Computed values

Formula  Method  Specific interface energy γ$_{i}$ [J m-2]
dinickel silicide/boron arsenide (001) contact  DFT (r2SCAN)  1.46
NbZn$_{3}$/InAlAs$_{2}$ (110) contact  DFT (r2SCAN)  0.87
dinickel boride/4H-SiC (000$\bar{1}$) contact  DFT (r2SCAN)  1.58
Ru2Si on Si(001), with segregated Ti  DFT (r2SCAN)  -0.46